DFT results

MnPd2Cu5 [Pbam] | OFR2 | net moment per formula unit 0.00 μB
1:2 ordered perovskite Ba3CaNb2O9 | r2SCAN | net moment per formula unit 0.00 μB
YMn3AlGa3O12 [R-3, no. 148] | r2SCAN+rVV10 (remark: not the ground state) | net moment per formula unit 12.0 μB
GaGeCO6 [P21/c] | r2SCAN+rVV10 (remark: the magnetic order is undecided) | net moment per formula unit 0.00 μB
La2CrMoO8 [C2, no. 5] | PBEsol (remark: another spin order may be lower) | net moment per formula unit 2.00 μB
FeCo [Imma, no. 74] | PBE | net moment per formula unit 4.39 μB
Sr4RuFeO8 [Cmmm, no. 65] | r2SCAN | net moment per formula unit 0.00 μB
BiMnF6 [P42/m, no. 84] | r2SCAN+U+rVV10 | net moment per formula unit 0.00 μB
LiPuRuRh [F-43m, no. 216] | r2SCAN | net moment per formula unit 3.99 μB
Ge3Si [R-3, no. 148] | r2SCAN | net moment per formula unit 0.00 μB
ZnSi2Te [R3m, no. 160] | r2SCAN+rVV10 | net moment per formula unit 0.00 μB
LiNbNi2Sb2 [I-42d, no. 122] | r2SCAN | net moment per formula unit 0.00 μB
CaHBr [P4/nmm, no. 129] | r2SCAN+rVV10 | net moment per formula unit 0.00 μB
Co5GaBC [Imm2] | r2SCAN (remark: another spin order may be lower) | net moment per formula unit 4.84 μB
perovskite ErFeO3 | revPBE (remark: in its own antiferromagnetic order; 4f moments left out) | net moment per formula unit 0.00 μB
Ni(NO3)2·2H2O [P21/c, no. 14] | r2SCAN+U+rVV10 | net moment per formula unit 2.00 μB